DFT results

compound, space group, method, result
NaBiAsBr, R3m, PBE+D3(BJ), volume of the unit cell (hexagonal axes) 332.6 Å³; number of atoms in the cell 12
K3PtO4, P4/mmm, r2SCAN meta-GGA, unit cell volume 141.1 Å³; number of atoms in the cell 8
2H delafossite CuAlO2, -, DFT (PBEsol), cell volume 80.19 Å³; number of atoms in the cell 8
CrVSe4, Imma, DFT (PBE), conventional cell volume 504.8 Å³; number of formula units Z 4
Ni6Sn4InBi, Amm2, DFT (PBEsol), unit cell volume (Z = 2) 410.2 Å³; volume per atom 17.09 Å³
Ga4PNAs2, Pm, GAM, cell volume V 162.4 Å³; number of atoms in the cell 8; volume per atom 20.30 Å³
Hf2TaCoSi4, Pmm2, DFT (PBEsol), unit cell volume (8 atoms) 121.4 Å³; volume per atom 15.18 Å³
CrSn2TaO8, Immm, r2SCAN meta-GGA, volume of the unit cell (48 atoms) 551.1 Å³
GaAl3P3Sb, Pmm2, r2SCAN+D4, unit cell volume 178.0 Å³; number of formula units Z 1; volume per atom 22.25 Å³
Sr3Mg2Au3Sn, Amm2, r2SCAN meta-GGA, cell volume V (18 atoms) 475.7 Å³
ordered Ge0.5Si2.5C, I-4, r2SCAN meta-GGA, volume of the conventional unit cell (16 atoms) 235.5 Å³
ZrTcC2, Pnma, PBE0, volume of the unit cell (Z = 4) 178.1 Å³
GeSiC, I-4m2, r2SCAN meta-GGA, unit cell volume (12 atoms) 167.7 Å³
KGaSi, P63/mmc, DFT-LDA, cell volume (Z = 2) 154.0 Å³
beta-InSe, -, PBE+D2, unit-cell volume 227.6 Å³; number of atoms in the cell 8
LiAuS, Fddd, r2SCAN meta-GGA, unit cell volume (48 atoms) 914.9 Å³
MgCu5Sn, P4/mmm, r2SCAN meta-GGA, cell volume 103.1 Å³; number of formula units Z 1; volume per atom 14.73 Å³
CaZnGe, F-43m, r2SCAN meta-GGA, conventional cell volume 259.4 Å³; number of atoms in the cell 12
TaMoPt8, Cmmm, DFT (PBEsol), volume of the unit cell (20 atoms) 303.6 Å³
Na2YWO4(PO4), Ibca, r2SCAN meta-GGA, unit cell volume (104 atoms) 1499 Å³
SnPb2CGe2, I-4m2, r2SCAN meta-GGA, conventional cell volume (12 atoms) 315.3 Å³
BeZnSi2As4, I-4, GAM, volume of the unit cell (16 atoms) 337.6 Å³; volume per atom 21.10 Å³
SrCaTi2O6, I-42m, TPSS, volume of the unit cell 234.7 Å³; number of formula units Z 2
Ag2O3, Pn-3m, DFT (PBEsol), volume of the conventional unit cell (Z = 2) 126.8 Å³
SnPb5Si4Ge2, Cm, r2SCAN meta-GGA, cell volume (24 atoms) 714.9 Å³; volume per atom 29.79 Å³
α-AgGaO2, R-3m, rVV10, cell volume V (hexagonal axes) 151.8 Å³; number of formula units Z 3; volume per atom 12.65 Å³
La2Y2PSbBi2, P2/m, rev-vdW-DF2, volume of the unit cell 250.8 Å³; number of formula units Z 1; volume per atom 31.35 Å³
PbTiO3, Amm2, DFT (PBEsol), volume of the unit cell (10 atoms) 123.5 Å³
Cr3Si-type Nb3Rh, -, r2SCAN+SOC, conventional cell volume (8 atoms) 136.4 Å³
CuSn2ZnO4, P4/nmm, r2SCAN+D3(BJ), unit-cell volume 228.3 Å³; number of atoms in the cell 16; volume per atom 14.27 Å³
Hg3SnS4, Cmmm, DFT (PBEsol), unit cell volume (16 atoms) 332.8 Å³
Cu3HfO5, P-1, r2SCAN meta-GGA, unit cell volume (Z = 2) 194.0 Å³